At the PET-OMAD-S (machine-learned potential) level, SnGe3 (P3m1) shows a unit cell volume of 102.6 Å³ and a number of atoms in the cell of 4.

According to rVV10, ZnPSe2S (P-1) has a conventional cell volume (10 atoms) of 225.7 Å³.